| formula | space group | system | functional | theoretical E<sub>g</sub>^dir [eV] |
|---|---|---|---|---|
| Pb3CdSe4 | C2/m | -1.5% biaxial strain in the (010) plane | HSE12 | 1.488 |
| Ba3HfSn2O9 | P-3m1 | - | TASK | 4.453 |